First-principles data

According to r2SCAN+rVV10, a-La0.6Ti0.25Zr0.1Ta0.05O1.72 (remark: a learned potential made the glass; this method failed its lab check; its conductivities tend to be low) has an Allen-Feldman thermal conductivity at 100 K of 0.399 W/mK, an Allen-Feldman thermal conductivity at 150 K of 0.537 W/mK, an Allen-Feldman thermal conductivity at 200 K of 0.635 W/mK, an Allen-Feldman thermal conductivity at 250 K of 0.703 W/mK, an Allen-Feldman thermal conductivity at 400 K of 0.809 W/mK and an Allen-Feldman thermal conductivity at 500 K of 0.841 W/mK.
According to r2SCAN+rVV10, a-ZnInSnOx (Zn:In:Sn = 63:26:11) (remark: a learned potential made the glass; this method failed its lab check; its conductivities tend to be low) has an Allen-Feldman thermal conductivity at 600 K of 0.902 W/mK.
At the r2SCAN+rVV10 level, a-Ta0.64Y0.31Ti0.05O2.17 (remark: a learned potential made the glass; this method failed its lab check; its conductivities tend to be low) shows an Allen-Feldman thermal conductivity at 100 K of 0.376 W/mK, an Allen-Feldman thermal conductivity at 150 K of 0.507 W/mK, an Allen-Feldman thermal conductivity at 200 K of 0.601 W/mK, an Allen-Feldman thermal conductivity at 250 K of 0.669 W/mK, an Allen-Feldman thermal conductivity at 400 K of 0.784 W/mK and an Allen-Feldman thermal conductivity at 500 K of 0.822 W/mK.
At the r2SCAN+rVV10 level, a-Hf0.78La0.14Si0.08Ox (remark: a learned potential made the glass; this method failed its lab check; its conductivities tend to be low) shows an Allen-Feldman thermal conductivity at 600 K of 0.897 W/mK.
At the r2SCAN+rVV10 level, amorphous hafnium aluminum zirconium silicon oxynitride (Hf0.6Al0.2Zr0.14Si0.06O0.778N0.748) (remark: a learned potential made the glass; this method failed its lab check; its conductivities tend to be low) shows an Allen-Feldman thermal conductivity at 600 K of 0.949 W/mK.
According to r2SCAN+rVV10, amorphous Sn74Hf26 oxide (remark: a learned potential made the glass; this method failed its lab check; its conductivities tend to be low) has an Allen-Feldman thermal conductivity at 100 K of 0.410 W/mK, an Allen-Feldman thermal conductivity at 150 K of 0.557 W/mK, an Allen-Feldman thermal conductivity at 200 K of 0.666 W/mK, an Allen-Feldman thermal conductivity at 250 K of 0.744 W/mK, an Allen-Feldman thermal conductivity at 400 K of 0.870 W/mK and an Allen-Feldman thermal conductivity at 500 K of 0.908 W/mK.
According to r2SCAN+rVV10, amorphous As21In17Se53Te9 (remark: a learned potential made the glass; this method failed its lab check; its conductivities tend to be low) has an Allen-Feldman thermal conductivity at 600 K of 0.165 W/mK.
At the r2SCAN+rVV10 level, a-Se0.52Sb0.33Sn0.15 (remark: a learned potential made the glass; this method failed its lab check; its conductivities tend to be low) shows an Allen-Feldman thermal conductivity at 100 K of 0.175 W/mK, an Allen-Feldman thermal conductivity at 150 K of 0.187 W/mK, an Allen-Feldman thermal conductivity at 200 K of 0.191 W/mK, an Allen-Feldman thermal conductivity at 250 K of 0.194 W/mK, an Allen-Feldman thermal conductivity at 400 K of 0.196 W/mK and an Allen-Feldman thermal conductivity at 500 K of 0.197 W/mK.
At the r2SCAN+rVV10 level, a-Se0.4Ge0.32As0.28 (remark: a learned potential made the glass; this method failed its lab check; its conductivities tend to be low) shows an Allen-Feldman thermal conductivity at 100 K of 0.156 W/mK, an Allen-Feldman thermal conductivity at 150 K of 0.168 W/mK, an Allen-Feldman thermal conductivity at 200 K of 0.173 W/mK, an Allen-Feldman thermal conductivity at 250 K of 0.175 W/mK, an Allen-Feldman thermal conductivity at 400 K of 0.178 W/mK and an Allen-Feldman thermal conductivity at 500 K of 0.179 W/mK.
At the r2SCAN+rVV10 level, amorphous As30Si24Te26Se20 (remark: a learned potential made the glass; this method failed its lab check; its conductivities tend to be low) shows an Allen-Feldman thermal conductivity at 100 K of 0.116 W/mK, an Allen-Feldman thermal conductivity at 150 K of 0.123 W/mK, an Allen-Feldman thermal conductivity at 200 K of 0.127 W/mK, an Allen-Feldman thermal conductivity at 250 K of 0.129 W/mK, an Allen-Feldman thermal conductivity at 400 K of 0.131 W/mK and an Allen-Feldman thermal conductivity at 500 K of 0.132 W/mK.
According to r2SCAN+rVV10, a-Zn0.46In0.26Si0.15Mg0.13O1.28 (remark: a learned potential made the glass; this method failed its lab check; its conductivities tend to be low) has an Allen-Feldman thermal conductivity at 100 K of 0.428 W/mK, an Allen-Feldman thermal conductivity at 150 K of 0.559 W/mK, an Allen-Feldman thermal conductivity at 200 K of 0.646 W/mK, an Allen-Feldman thermal conductivity at 250 K of 0.705 W/mK, an Allen-Feldman thermal conductivity at 400 K of 0.795 W/mK and an Allen-Feldman thermal conductivity at 500 K of 0.823 W/mK.
According to r2SCAN+rVV10, a-Ta0.8Bi0.2Ox (remark: a learned potential made the glass; this method failed its lab check; its conductivities tend to be low) has an Allen-Feldman thermal conductivity at 600 K of 0.746 W/mK.
At the r2SCAN+rVV10 level, amorphous aluminum silicon oxynitride (Al0.51Si0.49O1.226N0.346) (remark: a learned potential made the glass; this method failed its lab check; its conductivities tend to be low) shows an Allen-Feldman thermal conductivity at 600 K of 1.47 W/mK.
At the r2SCAN+rVV10 level, a-Al0.75P0.25O1.75 (remark: a learned potential made the glass; this method failed its lab check; its conductivities tend to be low) shows an Allen-Feldman thermal conductivity at 600 K of 1.36 W/mK.
At the r2SCAN+rVV10 level, a-Ta0.65Al0.35O2.15 (remark: a learned potential made the glass; this method failed its lab check; its conductivities tend to be low) shows an Allen-Feldman thermal conductivity at 100 K of 0.367 W/mK, an Allen-Feldman thermal conductivity at 150 K of 0.503 W/mK, an Allen-Feldman thermal conductivity at 200 K of 0.602 W/mK, an Allen-Feldman thermal conductivity at 250 K of 0.675 W/mK, an Allen-Feldman thermal conductivity at 400 K of 0.803 W/mK and an Allen-Feldman thermal conductivity at 500 K of 0.846 W/mK.
According to r2SCAN+rVV10, amorphous Hf66Nb34 oxide (remark: a learned potential made the glass; this method failed its lab check; its conductivities tend to be low) has an Allen-Feldman thermal conductivity at 600 K of 0.949 W/mK.